| Compound | Space group | Method | Result | experiment |
|---|---|---|---|---|
| defect chalcopyrite mercury thiogallate | I-4, tetragonal | evGW0 from r²SCAN | lowest direct quasiparticle bandgap at the evGW₀ level 3.14 eV | smallest direct gap 2.84 eV (thiogallate, 300 K, optical) |
| orthorhombic ZnGaCrO4 (zinc gallium chromium oxide) | Imma, orthorhombic | hybrid DFT (HSE06) | HSE06 band gap reduction on ferromagnetic spin alignment 0.20 eV; HSE06 electronic gap with all magnetic moments aligned parallel 4.18 eV | - |